Simulation summary

rhombohedral NbRbF6 [R-3] by r²SCAN → phonon contribution to the entropy (T = 50 K) 43.2 J/(mol K), phonon contribution to the entropy (T = 100 K) 102.4 J/(mol K), phonon contribution to the entropy (T = 200 K) 190.4 J/(mol K), phonon contribution to the entropy (T = 298 K) 253.6 J/(mol K), phonon contribution to the entropy (T = 600 K) 380.0 J/(mol K), phonon contribution to the entropy (T = 1000 K) 478.4 J/(mol K)
rhombohedral LaSrON [R3m] by r²SCAN → phonon contribution to the entropy (T = 50 K) 9.6 J/(mol K), phonon contribution to the entropy (T = 100 K) 34.8 J/(mol K), phonon contribution to the entropy (T = 200 K) 81.6 J/(mol K), phonon contribution to the entropy (T = 298 K) 115.6 J/(mol K), phonon contribution to the entropy (T = 600 K) 181.2 J/(mol K), phonon contribution to the entropy (T = 1000 K) 231.2 J/(mol K)